Calculated properties

HSE06 gives InGeSbSe$_4$ [R3m, #160] (remark: doubtful: it includes the strain energy of another functional's geometry) an enthalpy of formation of -0.3 eV per atom. r2SCAN+rVV10 gives C$_6$H$_8$AgBF$_4$N$_4$ [P-1, #2] an enthalpy of formation of -0.7 eV per atom. r2SCAN+rVV10 gives Mg(N$_3$)$_2$·6H$_2$O [Fmmm, #69] an enthalpy of formation of -0.8 eV per atom. rSCAN predicts that TiMoS$_2$Se$_2$ [P-6m2, #187] (remark: doubtful: it includes the strain energy of another functional's geometry) has an enthalpy of formation of -1.1 eV per atom. PBEsol gives BaSrTiRuO$_6$ [F-43m, #216] an enthalpy of formation of -2.6 eV per atom. MACE-MPA-0 (machine-learned potential) gives Pb$_3$Hg$_3$S$_4$Te$_2$ [P3m1, #156] an enthalpy of formation of -0.2 eV per atom. r2SCAN predicts that La3In4 [Cmcm] has an enthalpy of formation of -0.6 eV per atom. HSE06 gives Cu$_3$ScSe$_3$ [R-3, #148] an enthalpy of formation of -0.9 eV per atom. r2SCAN gives Sc$_2$Co$_5$SiB$_2$ [P4/mbm, #127] an enthalpy of formation of -0.5 eV per atom. r2SCAN predicts that Cd3PbSTe3 [P3m1] has an enthalpy of formation of -0.5 eV per atom. LAK gives MoRu$_8$ [I4/mmm, #139] (remark: doubtful: it includes the strain energy of another functional's geometry) an enthalpy of formation of 0.1 eV per atom. r2SCAN predicts that Zr$_5$VSb$_2$ [I4/mcm, #140] has an enthalpy of formation of -0.6 eV per atom. PET-MAD-S 1.6 (machine-learned potential) gives AgCu$_2$VSe$_4$ [P-42m, #111] an enthalpy of formation of -0.5 eV per atom. r2SCAN predicts that LaNiO2(AsO4) [P21/m] has an enthalpy of formation of -1.9 eV per atom. r2SCAN+rVV10 gives KSn$_2$Br$_5$ [I4/mcm, #140] an enthalpy of formation of -1.1 eV per atom. r2SCAN+U+rVV10 gives WOCl$_4$ (tungsten(VI) oxytetrachloride) [I4, #79] an enthalpy of formation of -1.2 eV per atom. In the lab, it shows a formation enthalpy of -671.11 kJ/mol (single crystal, 298.15 K, solution calorimetry).